DFT results

At the r2SCAN level, PdSr (space group Cmcm) shows a twice the first moment of the Eliashberg function α²F(ω) of 12.6 meV² and a r2SCAN logarithmically averaged phonon energy ħω_log, with the spin-orbit coupling correction if any of 9.3 meV.